With r2SCAN meta-GGA, we obtain for the complex formed by Hf-site Ta and Zr-site Y in HfZrO4 (space group Pc, no. 7) (compositionally ordered alloy) (remark: some electrons of Ta_Hf–Y_Zr(-4) may be the host's own; some electrons of Ta_Hf–Y_Zr(-5) may be the host's own; Ta_Hf–Y_Zr(-5) may not be converged) a trap level Et − Ev (4-/5-) of 4.71 eV. With r2SCAN meta-GGA, we obtain for HgCd2Sn2Te5 (space group Imm2) a mass density of 7.266 g/cm^3, a mean distance to the closest neighbouring atom of 3.046 Å, a lattice parameter a of 4.391 Å, a b-axis length of 6.149 Å, a unit-cell parameter c of 22.02 Å and a mean distance between the cadmium site and the 6 closest atoms of 3.060 Å.